According to DFT-LDA, trilithium niobate (Li3NbO4) (I4/mmm, #139) (under 6 GPa pressure) has a calculated VBM–CBM gap of 1.14 eV.
At the BEEF-vdW level, B19 PdTi (Pmma, #51) ((100) biaxial strain, ε = +2.4%) shows a calculated VBM–CBM gap of 0.00 eV.
At the HSE06 hybrid DFT level, AgCl18KNb6Sr (R3, #146) shows a calculated VBM–CBM gap of 1.37 eV.
At the rev-vdW-DF2 level, beryllium telluride (BeTe) (P-3m1, #164) shows a calculated VBM–CBM gap of 1.90 eV. Experimentally, BeTe (F-43m) has a band gap of 2.8 eV.